First-principles data

r²SCAN predicts that Y2Rh4Pt2B (#139) has a quadrupole coupling size (B) of 0.155 MHz and a highest NQR line (B) of 0.077 MHz.